Q: What does DFT-r2SCAN give for CoMn2Ru5 (space group Pmm2)?
A: The noncollinear stabilization energy relative to the most stable collinear configuration is 30.0 meV per magnetic atom, the energy gain of noncollinear order at fixed geometry is 35.7 meV per magnetic atom, the noncoplanar stabilization energy relative to the most stable coplanar or collinear spin configuration is 0.0 meV per magnetic atom, the energy gain ΔE of the lowest spin order identified, collinear or noncollinear, vs. the candidate's own order is 30.0 meV per magnetic atom, the angle between the nearest non-collinear spins is 166 deg and the m_net per magnetic atom (spins free to rotate) is 0.27 μB.

Q: What does r2SCAN+U give for BeCu2O3 (space group I-4m2)?
A: The noncollinear stabilization energy relative to the most stable collinear configuration is 1.0 meV per magnetic atom, the energy gain of noncollinear order at fixed geometry is 1.5 meV per magnetic atom, the noncoplanar stabilization energy relative to the most stable coplanar or collinear spin configuration is 0.0 meV per magnetic atom, the energy gain ΔE of the lowest spin order identified, collinear or noncollinear, vs. the candidate's own order is 1.9 meV per magnetic atom, the angle between the nearest non-collinear spins is 60 deg and the m_net per magnetic atom (spins free to rotate) is 0.00 μB.